{"formula": "Y2SiO7C", "sg": "#2", "case": "absolute temperature 600 K", "xc": "r²SCAN", "median free path ℓ of the phonons that carry heat [nm]": 10, "median group speed of heat-conducting phonon modes [km s⁻¹]": 3.4, "median τ_ph (heat carriers) [ps]": 2.9}
{"formula": "beta-MnB", "case": "absolute temperature 300 K", "xc": "r²SCAN", "median free path ℓ of the phonons that carry heat [nm]": 150, "median group speed of heat-conducting phonon modes [km s⁻¹]": 4.7, "median τ_ph (heat carriers) [ps]": 30}
{"formula": "Ba5Ta4O15", "sg": "P-3m1", "case": "at 600 K", "xc": "r²SCAN", "median free path ℓ of the phonons that carry heat [nm]": 5.9, "median group speed of heat-conducting phonon modes [km s⁻¹]": 2.4, "median τ_ph (heat carriers) [ps]": 2.8}
{"formula": "MnZnBaSe3", "sg": "#63", "case": "absolute temperature 300 K", "xc": "r2SCAN+rVV10", "median free path ℓ of the phonons that carry heat [nm]": 6.5, "median group speed of heat-conducting phonon modes [km s⁻¹]": 1.7, "median τ_ph (heat carriers) [ps]": 4.1}
{"formula": "PtNa2TeO6", "sg": "#163", "case": "absolute temperature 300 K", "xc": "r²SCAN", "median free path ℓ of the phonons that carry heat [nm]": 35, "median group speed of heat-conducting phonon modes [km s⁻¹]": 2.8, "median τ_ph (heat carriers) [ps]": 11}
{"formula": "Ba2ZnSbP", "sg": "P21/m", "case": "at 300 K", "xc": "r2SCAN+rVV10", "median free path ℓ of the phonons that carry heat [nm]": 17, "median group speed of heat-conducting phonon modes [km s⁻¹]": 1.6, "median τ_ph (heat carriers) [ps]": 10}
{"formula": "WTaMnO6", "sg": "#102", "case": "absolute temperature 600 K", "xc": "r2SCAN+U", "median free path ℓ of the phonons that carry heat [nm]": 15, "median group speed of heat-conducting phonon modes [km s⁻¹]": 2.9, "median τ_ph (heat carriers) [ps]": 3.9}
{"formula": "FeTi2O2(PO4)2", "sg": "P21/c", "case": "at 300 K", "xc": "r2SCAN+U", "median free path ℓ of the phonons that carry heat [nm]": 15, "median group speed of heat-conducting phonon modes [km s⁻¹]": 3.4, "median τ_ph (heat carriers) [ps]": 4.6}
{"formula": "ordered GaSb0.25As0.75", "sg": "#215", "case": "absolute temperature 300 K", "xc": "r2SCAN+rVV10", "median free path ℓ of the phonons that carry heat [nm]": 240, "median group speed of heat-conducting phonon modes [km s⁻¹]": 2.5, "median τ_ph (heat carriers) [ps]": 110}
{"formula": "PdMg2O4", "sg": "#65", "case": "absolute temperature 300 K", "xc": "r²SCAN", "median free path ℓ of the phonons that carry heat [nm]": 37, "median group speed of heat-conducting phonon modes [km s⁻¹]": 4.0, "median τ_ph (heat carriers) [ps]": 8.1}
{"formula": "FeMgF6", "sg": "#2", "case": "absolute temperature 300 K", "xc": "r2SCAN+U", "median free path ℓ of the phonons that carry heat [nm]": 12, "median group speed of heat-conducting phonon modes [km s⁻¹]": 2.9, "median τ_ph (heat carriers) [ps]": 4.0}
{"formula": "BeLi2SiTe4", "sg": "#82", "case": "absolute temperature 300 K", "xc": "r2SCAN+rVV10", "median free path ℓ of the phonons that carry heat [nm]": 83, "median group speed of heat-conducting phonon modes [km s⁻¹]": 1.7, "median τ_ph (heat carriers) [ps]": 42}
{"formula": "Na4Li5B3O9", "sg": "#15", "case": "absolute temperature 300 K", "xc": "r²SCAN", "median free path ℓ of the phonons that carry heat [nm]": 7.6, "median group speed of heat-conducting phonon modes [km s⁻¹]": 3.2, "median τ_ph (heat carriers) [ps]": 2.3}
{"formula": "MnCu2AgS4", "sg": "#121", "case": "absolute temperature 300 K", "xc": "r²SCAN", "median free path ℓ of the phonons that carry heat [nm]": 26, "median group speed of heat-conducting phonon modes [km s⁻¹]": 1.8, "median τ_ph (heat carriers) [ps]": 13}
{"formula": "BiZnCa2As", "sg": "#11", "case": "absolute temperature 300 K", "xc": "r2SCAN+rVV10", "median free path ℓ of the phonons that carry heat [nm]": 25, "median group speed of heat-conducting phonon modes [km s⁻¹]": 1.8, "median τ_ph (heat carriers) [ps]": 14}
{"formula": "Ga5P3Te3", "sg": "#25", "case": "absolute temperature 600 K", "xc": "r2SCAN+rVV10", "median free path ℓ of the phonons that carry heat [nm]": 22, "median group speed of heat-conducting phonon modes [km s⁻¹]": 1.8, "median τ_ph (heat carriers) [ps]": 13}
{"formula": "Cu3Mo2O10H2", "sg": "#2", "case": "absolute temperature 300 K", "xc": "r²SCAN", "median free path ℓ of the phonons that carry heat [nm]": 13, "median group speed of heat-conducting phonon modes [km s⁻¹]": 2.3, "median τ_ph (heat carriers) [ps]": 5.5}
{"formula": "GaCa3N3", "sg": "#63", "case": "absolute temperature 300 K", "xc": "r²SCAN", "median free path ℓ of the phonons that carry heat [nm]": 26, "median group speed of heat-conducting phonon modes [km s⁻¹]": 3.3, "median τ_ph (heat carriers) [ps]": 7.0}
{"formula": "PbCrO4B", "sg": "#62", "case": "absolute temperature 300 K", "xc": "r2SCAN+U", "median free path ℓ of the phonons that carry heat [nm]": 84, "median group speed of heat-conducting phonon modes [km s⁻¹]": 2.4, "median τ_ph (heat carriers) [ps]": 40}
{"formula": "SnCdAsP", "sg": "#9", "case": "absolute temperature 600 K", "xc": "r2SCAN+rVV10", "median free path ℓ of the phonons that carry heat [nm]": 140, "median group speed of heat-conducting phonon modes [km s⁻¹]": 2.2, "median τ_ph (heat carriers) [ps]": 60}
{"formula": "BiAl2P", "sg": "#122", "case": "absolute temperature 600 K", "xc": "r2SCAN+rVV10", "median free path ℓ of the phonons that carry heat [nm]": 330, "median group speed of heat-conducting phonon modes [km s⁻¹]": 2.4, "median τ_ph (heat carriers) [ps]": 120}
{"formula": "CoMnCrO4", "sg": "P4122", "case": "at 600 K", "xc": "r2SCAN+U", "median free path ℓ of the phonons that carry heat [nm]": 50, "median group speed of heat-conducting phonon modes [km s⁻¹]": 3.7, "median τ_ph (heat carriers) [ps]": 12}
{"formula": "FeScAs2O8", "sg": "#119", "case": "absolute temperature 300 K", "xc": "r2SCAN+U", "median free path ℓ of the phonons that carry heat [nm]": 5.5, "median group speed of heat-conducting phonon modes [km s⁻¹]": 2.9, "median τ_ph (heat carriers) [ps]": 1.7}
{"formula": "Cr4GaAgS8", "sg": "#216", "case": "absolute temperature 300 K", "xc": "r²SCAN", "median free path ℓ of the phonons that carry heat [nm]": 180, "median group speed of heat-conducting phonon modes [km s⁻¹]": 2.8, "median τ_ph (heat carriers) [ps]": 64}
{"formula": "LaSeF", "sg": "#62", "case": "absolute temperature 300 K", "xc": "r2SCAN+rVV10", "median free path ℓ of the phonons that carry heat [nm]": 25, "median group speed of heat-conducting phonon modes [km s⁻¹]": 2.0, "median τ_ph (heat carriers) [ps]": 12}
{"formula": "CuAl2Cr3Se8", "sg": "R3m", "case": "at 600 K", "xc": "r²SCAN", "median free path ℓ of the phonons that carry heat [nm]": 56, "median group speed of heat-conducting phonon modes [km s⁻¹]": 2.7, "median τ_ph (heat carriers) [ps]": 16}
{"formula": "AgNaF4", "sg": "#140", "case": "absolute temperature 300 K", "xc": "r²SCAN", "median free path ℓ of the phonons that carry heat [nm]": 9.7, "median group speed of heat-conducting phonon modes [km s⁻¹]": 2.1, "median τ_ph (heat carriers) [ps]": 4.4}
{"formula": "InHfTaO6", "sg": "P-31c", "case": "at 300 K", "xc": "r²SCAN", "median free path ℓ of the phonons that carry heat [nm]": 78, "median group speed of heat-conducting phonon modes [km s⁻¹]": 2.7, "median τ_ph (heat carriers) [ps]": 19}
{"formula": "tetragonal FeLaAsO", "case": "absolute temperature 300 K", "xc": "r²SCAN", "median free path ℓ of the phonons that carry heat [nm]": 46, "median group speed of heat-conducting phonon modes [km s⁻¹]": 2.4, "median τ_ph (heat carriers) [ps]": 19}
{"formula": "In2Ba3P4", "sg": "#15", "case": "absolute temperature 600 K", "xc": "r2SCAN+rVV10", "median free path ℓ of the phonons that carry heat [nm]": 25, "median group speed of heat-conducting phonon modes [km s⁻¹]": 2.1, "median τ_ph (heat carriers) [ps]": 9.1}
{"formula": "GaZnON", "sg": "#26", "case": "absolute temperature 300 K", "xc": "r²SCAN", "median free path ℓ of the phonons that carry heat [nm]": 270, "median group speed of heat-conducting phonon modes [km s⁻¹]": 3.3, "median τ_ph (heat carriers) [ps]": 67}
{"formula": "ScAuBa2O6", "sg": "#225", "case": "absolute temperature 600 K", "xc": "r²SCAN", "median free path ℓ of the phonons that carry heat [nm]": 19, "median group speed of heat-conducting phonon modes [km s⁻¹]": 3.2, "median τ_ph (heat carriers) [ps]": 6.4}